{"compound": "HfCuSn", "space_group": "P63mc, hexagonal", "method": "DFT-r2SCAN", "unit cell volume [Å³]": 110.1, "number of atoms in the cell": 6, "volume per atom [Å³]": 18.35}
{"compound": "L12 VAl3", "space_group": "Pm-3m, cubic", "method": "DFT-r2SCAN", "unit cell volume [Å³]": 60.16, "number of atoms in the cell": 4}
{"compound": "La2CuO2", "space_group": "I4/mmm", "method": "DFT (LDA)", "unit cell volume [Å³]": 198.0, "number of formula units Z": 2}
{"compound": "WPd3", "space_group": "Pm-3n, cubic", "method": "PET-OMat-S (machine-learned potential)", "unit cell volume [Å³]": 123.5, "number of formula units Z": 2}
{"compound": "Cd7S2Se2Te3", "space_group": "R3m, rhombohedral", "method": "DFT-r2SCAN", "unit cell volume (hexagonal axes) [Å³]": 1280, "number of atoms in the cell": 42}
{"compound": "Ta2W3MoN6", "space_group": "Amm2, orthorhombic", "method": "TPSS", "unit cell volume [Å³]": 252.4, "number of formula units Z": 2}
{"compound": "K4SnGeSe2Te2", "space_group": "Pm, monoclinic", "method": "r2SCAN+rVV10+SOC", "unit cell volume [Å³]": 367.0, "number of formula units Z": 1}
{"compound": "InVSe2", "space_group": "P-6m2, hexagonal", "method": "DFT-r2SCAN", "unit cell volume (Z = 1) [Å³]": 87.02}
{"compound": "KNaSeO3", "space_group": "P-3m1", "method": "DFT-r2SCAN", "unit cell volume (Z = 2) [Å³]": 188.5, "volume per atom [Å³]": 15.71}
{"compound": "HoSI", "space_group": "Pmmn, orthorhombic", "method": "vdW-DF-cx", "unit cell volume (Z = 2) [Å³]": 198.0}
{"compound": "SnSiO4", "space_group": "Pmma, orthorhombic", "method": "DFT-r2SCAN", "unit cell volume (12 atoms) [Å³]": 265.1, "volume per atom [Å³]": 22.09}
{"compound": "Ga2O3", "space_group": "Pbcn", "method": "MACE-MPA-0 (machine-learned potential)", "unit cell volume (Z = 4) [Å³]": 194.3}
{"compound": "Sr5Ca3Ru2N8", "space_group": "P1, triclinic", "method": "DFT-HSE06", "unit cell volume [Å³]": 303.2, "number of formula units Z": 1}
{"compound": "Hf4MgC2As", "space_group": "P-6m2", "method": "SevenNet-l3i5 (machine-learned potential)", "unit cell volume (8 atoms) [Å³]": 138.0, "volume per atom [Å³]": 17.25}
{"compound": "Y2Se3", "space_group": "Immm, orthorhombic", "method": "r2SCAN+rVV10", "unit cell volume (10 atoms) [Å³]": 288.8}
{"compound": "Ti3NbAl12", "space_group": "Im-3m, cubic", "method": "DFT-PBEsol", "unit cell volume (Z = 2) [Å³]": 495.8}
{"compound": "HfMn4Zn", "space_group": "F-43m, cubic", "method": "DFT-PBEsol", "unit cell volume [Å³]": 300.7, "number of formula units Z": 4, "volume per atom [Å³]": 12.53}
{"compound": "9R Cu", "method": "MEAM (force field)", "unit cell volume (hexagonal axes) [Å³]": 106.2, "number of atoms in the cell": 9}
{"compound": "Ba3PdSb2", "space_group": "Pnma, orthorhombic", "method": "DFT-r2SCAN", "unit cell volume (Z = 4) [Å³]": 880.8, "volume per atom [Å³]": 36.70}
{"compound": "HB3O5", "space_group": "P21", "method": "DFT-r2SCAN", "unit cell volume [Å³]": 122.4, "number of formula units Z": 2, "volume per atom [Å³]": 6.800}
{"compound": "Ti3TaN4", "space_group": "Pm-3m, cubic", "method": "r2SCAN+rVV10", "unit cell volume [Å³]": 78.00, "number of formula units Z": 1}
{"compound": "C6H4BrNO", "space_group": "P21/c", "method": "HSE06+D3", "unit cell volume [Å³]": 647.0, "number of formula units Z": 4}
{"compound": "rocksalt YSe", "space_group": "Fm-3m, cubic", "method": "rSCAN", "unit cell volume (Z = 4) [Å³]": 190.1}
{"compound": "ZrTiSe4", "space_group": "P-4m2", "method": "DFT-PBE", "unit cell volume (6 atoms) [Å³]": 138.6}